First-principles data

compound & space group & method & result \\
\hline
CsClF$_6$ & R$\bar{3}$, No. 148 & SevenNet-l3i5 (machine-learned potential) & unit cell volume (hexagonal axes, 24 atoms) 450.2 Å³; volume per atom 18.76 Å³ \\
hafnium sulfide (Hf$_2$S) & P6$_3$/mmc, No. 194 & PBE & unit cell volume (Z = 2) 116.8 Å³; volume per atom 19.47 Å³ \\
CdI2-type SnSe$_2$ & - & rVV10 & unit cell volume 81.11 Å³; number of formula units Z 1; volume per atom 27.04 Å³ \\
barium palladium oxide (BaPdO$_3$) & P6$_3$/mmc, No. 194 & PBEsol+U & unit cell volume (Z = 2) 144.7 Å³; volume per atom 14.47 Å³ \\
MgSc2GeO6 & P-3m1 & LDA & unit cell volume 113.4 Å³; number of formula units Z 1; volume per atom 11.34 Å³ \\
ordered Hg$_{0.5}$Cd$_{0.5}$O & R3m, No. 160 & SevenNet-l3i5 (machine-learned potential) & unit cell volume (hexagonal axes, 12 atoms) 214.5 Å³ \\
Sn(AsO$_4$)F & Pnma, No. 62 & r2SCAN & unit cell volume (Z = 4) 389.5 Å³; volume per atom 13.91 Å³ \\
Cs$_2$Cd$_2$Sb$_2$SeS$_5$ & Cm, No. 8 & LDA & unit cell volume 669.9 Å³; number of formula units Z 2 \\
Rh$_2$ZnAl intermetallic & Fm$\bar{3}$m, No. 225 & PBEsol & unit cell volume (Z = 4) 209.5 Å³ \\
indium gallium telluride (InGaTe$_3$) & R32, No. 155 & PBEsol & unit cell volume (hexagonal axes) 888.1 Å³; number of atoms in the cell 30; volume per atom 29.60 Å³ \\
As$_2$SSe$_2$ & R$\bar{3}$m, No. 166 & CHGNet 0.3.0+D3(BJ) (machine-learned potential) & unit cell volume (hexagonal axes, 15 atoms) 322.1 Å³ \\
CaHfIrGa intermetallic & F$\bar{4}$3m, No. 216 & PET-OMat-S+D3(BJ) (machine-learned potential) & unit cell volume 277.8 Å³; number of formula units Z 4; volume per atom 17.36 Å³ \\